First-principles data

TiMo4Te6Se4 (P3m1)
functional: rev-vdW-DF2
cell volume (Z = 1): 351.5 Å³
volume per atom: 23.43 Å³

NbMo2PtS8 (P-6m2)
functional: PBE+D3(BJ)
cell volume (12 atoms): 214.9 Å³
volume per atom: 17.91 Å³

disodium molybdate (Na2MoO4) (Cmcm)
functional: r²SCAN
cell volume: 416.1 Å³
number of formula units Z: 4

strontium aluminum niobate (Sr2AlNbO6) (P4/mmm)
functional: SevenNet-0 (machine-learned potential)
cell volume (Z = 1): 124.9 Å³

Li3VRuO5 (P-1)
functional: PBE+U
cell volume (20 atoms): 184.0 Å³

Zn4SI6 (F-43m)
functional: r²SCAN+rVV10
cell volume (44 atoms): 1557 Å³

Ni2PdO6 (P-31m)
functional: r²SCAN+rVV10
cell volume (Z = 1): 91.80 Å³

Y3Pd20Ge6 (Fm-3m)
functional: r²SCAN
cell volume: 1908 Å³
number of formula units Z: 4

LiCu2TaSe3S (Cm)
functional: HSE
cell volume: 403.6 Å³
number of formula units Z: 2

Ca11(CN2)2N6 (P42/mnm)
functional: r²SCAN
cell volume: 750.3 Å³
number of formula units Z: 2

SrSnO3 (Imma)
functional: GGA-PBEsol
cell volume: 265.9 Å³
number of formula units Z: 4

YZn2MoO6 (Pca21)
functional: r²SCAN
cell volume (Z = 8): 968.8 Å³

Ti2PtSi2 (P4/mbm)
functional: r²SCAN
cell volume (Z = 2): 146.9 Å³

PdPt5Ga2 (I4/mmm)
functional: GGA-PBE
cell volume: 244.2 Å³
number of atoms in the cell: 16
volume per atom: 15.26 Å³

TiMoN2 (P-6m2)
functional: r²SCAN
cell volume (4 atoms): 38.84 Å³

Ca4SiGeO8 (Cmmm)
functional: SevenNet-0 (machine-learned potential)
cell volume: 320.6 Å³
number of atoms in the cell: 28

ilmenite FeTiO3 (R-3)
functional: vdW-DF3-opt2
cell volume (hexagonal axes): 307.5 Å³
number of atoms in the cell: 30

half-Heusler NbCoSb (F-43m)
functional: DFT-LDA
cell volume: 201.0 Å³
number of atoms in the cell: 12

SiS2-type beryllium dichloride
functional: DFT-LDA
cell volume (12 atoms): 242.4 Å³

RbCeSe2 (R-3m)
functional: r²SCAN
cell volume (hexagonal axes, 12 atoms): 401.9 Å³

W (Im-3m)
functional: GGA-PBE
cell volume (2 atoms): 32.28 Å³

Na6AsPSe8 (P-4)
functional: GGA-PBEsol
cell volume (Z = 1): 383.6 Å³

ScHfTi2Sb2 (I4mm)
functional: MS0
cell volume (Z = 2): 243.8 Å³

CsB2F7 (Pba2)
functional: GGA-PBE
cell volume: 365.8 Å³
number of atoms in the cell: 20
volume per atom: 18.29 Å³